Computed values

Calculations on orthorhombic GeS$_2$ (Fdd2) with AM05 (remark: it relaxed far from the starting structure) yield a conventional cell volume of 2086 Å³, a number of formula units Z of 24 and a volume per atom of 28.97 Å³. With r2SCAN meta-GGA, we obtain for Fe$_4$GaAl$_3$ (Pmmm) a conventional cell volume of 102.2 Å³ and a number of formula units Z of 1. Calculations on Ti$_4$N (Pm-3m) with SCAN yield a conventional cell volume (5 atoms) of 71.84 Å³ and a volume per atom of 14.37 Å³. With r2SCAN+D3(BJ), we obtain for orthorhombic SiSe$_2$ a conventional cell volume (Z = 4) of 335.6 Å³. With BEEF-vdW, we obtain for Pt$_5$Ti$_2$Al$_7$ (Cmmm) a conventional cell volume (Z = 2) of 423.2 Å³. With r2SCAN+U, we obtain for La$_4$CuFe$_2$O$_{12}$ (P-1) a conventional cell volume (19 atoms) of 230.8 Å³ and a volume per atom of 12.15 Å³. With r2SCAN meta-GGA, we obtain for PbMg$_2$Cl$_6$ (P-31m) a conventional cell volume of 242.4 Å³, a number of formula units Z of 1 and a volume per atom of 26.93 Å³. With r2SCAN meta-GGA, we obtain for BaPd$_3$In$_2$ (Cmcm) a conventional cell volume of 562.1 Å³ and a number of atoms in the cell of 24. With PET-MAD-S 1.6 (machine-learned potential), we obtain for 8H-ZnS (P63mc) a conventional cell volume of 313.4 Å³ and a number of formula units Z of 8. Calculations on GaAlN$_2$ (Pmn2$_1$) with DFT (PBE) yield a conventional cell volume (8 atoms) of 89.69 Å³. With r2SCAN meta-GGA, we obtain for TlSe-type InGaTe$_2$ a conventional cell volume (16 atoms) of 494.8 Å³. With r2SCAN meta-GGA, we obtain for Sc$_4$AsPTe$_2$ (P2/m) a conventional cell volume (8 atoms) of 179.4 Å³. With rVV10, we obtain for ReNb₃S₈ (R3m) a conventional cell volume (hexagonal axes, Z = 3) of 696.1 Å³ and a volume per atom of 19.34 Å³. Calculations on Ca$_2$Zn$_3$Se$_3$TeS (Cm) with r2SCAN meta-GGA yield a conventional cell volume of 511.8 Å³ and a number of formula units Z of 2. Calculations on ScAgGa (Imm2) with DFT (PBEsol) yield a conventional cell volume of 215.9 Å³ and a number of formula units Z of 4. With SevenNet-l3i5 (machine-learned potential), we obtain for Sc4FeBi (C2/c) a conventional cell volume of 533.4 Å³, a number of atoms in the cell of 24 and a volume per atom of 22.23 Å³.